PBE+U run on CoAuAgO2 (space group C2/c, No. 15) finished: conventional cell volume (Z = 4) = 344.0 Å³, volume per atom = 17.20 Å³
optB88-vdW run on Ca2AsBr (space group P-6m2, No. 187) finished: conventional cell volume = 133.2 Å³, number of formula units Z = 1
r2SCAN+U run on Mn3O2F4 (space group P4_2/mnm, No. 136) finished: conventional cell volume (18 atoms) = 213.3 Å³, volume per atom = 11.85 Å³
optB88-vdW run on IrTi (space group Pnma, No. 62) finished: conventional cell volume (Z = 4) = 123.1 Å³
GFN1-xTB (tight binding) run on AlGa3P2As2 (space group Pm, No. 6) finished: conventional cell volume = 181.7 Å³, number of formula units Z = 1, volume per atom = 22.71 Å³
GGA-PBEsol run on ZnMgLi2N2 (space group R3m, No. 160) finished: conventional cell volume (hexagonal axes) = 177.4 Å³, number of formula units Z = 3, volume per atom = 9.856 Å³
GGA-PBEsol run on Cs2NaBr3 (space group P-3m1) finished: conventional cell volume = 233.2 Å³, number of atoms in the cell = 6
optPBE-vdW run on In2CaAs2 (space group P6_3/mmc, No. 194) finished: conventional cell volume = 279.4 Å³, number of atoms in the cell = 10